Calculated properties

compound; symmetry; theory; result
HfMo5; Cmmm, no. 65; SevenNet-l3i5 (machine-learned potential); cell volume (Z = 2) 198.9 Å³
MgZr3; P6_3/mmc, no. 194; r²SCAN+SOC; unit-cell volume (Z = 2) 180.2 Å³